Calculated properties

When Pt$_6$FeMn$_2$Mg$_3$ (Cmmm, #65) is calculated with r2SCAN (remark: not the ground state), the mean nearest-neighbour (NN) distance of manganese for a coordination number of 12 is 2.763 angstrom.